Simulation summary

1. SnCSi2O8 in P3: DFT-PBE conventional cell volume (12 atoms) 183.5 Å³
2. SnSi$_{3}$C$_{4}$ in P$\bar{4}$3m: PET-OMAD-S (machine-learned potential) conventional cell volume 92.57 Å³, number of atoms in the cell 8
3. δ′-niobium(III) nitride in P6$_{3}$/mmc: DFT-r2SCAN conventional cell volume (Z = 2) 42.62 Å³, volume per atom 10.66 Å³
4. Zr$_{4}$Cr in R$\bar{3}$m: vdW-DF3-opt1 conventional cell volume (hexagonal axes) 298.4 Å³, number of atoms in the cell 15
5. Zr$_{6}$NiZn$_{2}$ in P$\bar{6}$2m: DFT-r2SCAN conventional cell volume 178.2 Å³, number of formula units Z 1
6. Y$_{2}$WRuB$_{4}$ in Pmn2$_{1}$: DFT-PBE conventional cell volume 205.8 Å³, number of atoms in the cell 16, volume per atom 12.86 Å³
7. ScGe$_{2}$InTe$_{5}$ in P3m1: vdW-DF-cx conventional cell volume (Z = 1) 261.5 Å³
8. VGaC2 in P63mc: DFT-PBEsol conventional cell volume (Z = 2) 94.04 Å³
9. trigonal barium silicide: HSE12 conventional cell volume 76.19 Å³, number of formula units Z 1
10. HgPbF6 in R-3: DFT-HSE06 (remark: doubtful: it relaxed to a cell whose proportions differ from the given one's by over 8%) conventional cell volume (hexagonal axes, Z = 3) 438.0 Å³
11. orthorhombic silicon(IV) selenide: DFT (LDA) conventional cell volume (12 atoms) 316.0 Å³
12. AuZn2Ga in P4/mmm: PET-MAD-S 1.6 (machine-learned potential) conventional cell volume (Z = 1) 63.97 Å³